{"compound": "NiRuAl2", "space_group": "P4/mmm", "method": "DFT-PBE", "unit cell volume [Å³]": 51.63, "number of atoms in the cell": 4}
{"compound": "CsLaPd₄Si₄", "space_group": "#123", "method": "DFT-r2SCAN", "unit cell volume [Å³]": 221.0, "number of formula units Z": 1}
{"compound": "Zr₆O₂N", "space_group": "#58", "method": "DFT (LDA)", "unit cell volume [Å³]": 274.3, "number of formula units Z": 2, "volume per atom [Å³]": 15.24}
{"compound": "orthorhombic URe₂", "method": "DFT-PBEsol", "unit cell volume (24 atoms) [Å³]": 421.1}
{"compound": "TaVS₅", "space_group": "#107", "method": "PET-OMAD-S (machine-learned potential)", "unit cell volume [Å³]": 430.7, "number of formula units Z": 2}
{"compound": "Tb₃Al₂", "space_group": "#136", "method": "DFT-r2SCAN", "unit cell volume [Å³]": 520.6, "number of atoms in the cell": 20, "volume per atom [Å³]": 26.03}
{"compound": "Cs₂AgAuCl₂Br₄", "space_group": "#139", "method": "PET-OMat-S+D3(BJ) (machine-learned potential)", "unit cell volume [Å³]": 650.5, "number of atoms in the cell": 20, "volume per atom [Å³]": 32.52}
{"compound": "Cu3Ti-type Cu₃Sn", "method": "DFT-r2SCAN", "unit cell volume [Å³]": 112.2, "number of atoms in the cell": 8}
{"compound": "Co₅GaB₂", "space_group": "#71", "method": "MACE-MPA-0 (machine-learned potential)", "unit cell volume [Å³]": 159.5, "number of formula units Z": 2}
{"compound": "TiTaAl₂", "space_group": "#123", "method": "DFT-PBEsol", "unit cell volume (4 atoms) [Å³]": 64.32, "volume per atom [Å³]": 16.08}
{"compound": "Y3C5I", "space_group": "C2/m", "method": "rev-vdW-DF2", "unit cell volume (Z = 4) [Å³]": 618.8}
{"compound": "NbAs", "space_group": "#109", "method": "MACE-MPA-0 (machine-learned potential)", "unit cell volume [Å³]": 139.6, "number of atoms in the cell": 8, "volume per atom [Å³]": 17.46}
{"compound": "Ba₄Sb₂O₉", "space_group": "#14", "method": "DFT-r2SCAN", "unit cell volume [Å³]": 989.4, "number of atoms in the cell": 60, "volume per atom [Å³]": 16.49}
{"compound": "Si₂CGe", "space_group": "#42", "method": "GFN1-xTB (tight binding)", "unit cell volume (16 atoms) [Å³]": 284.4, "volume per atom [Å³]": 17.78}
{"compound": "MnCoC2O6", "space_group": "R-3", "method": "PET-OMat-S (machine-learned potential)", "unit cell volume (hexagonal axes) [Å³]": 306.2, "number of atoms in the cell": 30}
{"compound": "Hf4Mo3", "space_group": "R-3m", "method": "DFT-r2SCAN", "unit cell volume (hexagonal axes, Z = 3) [Å³]": 394.9}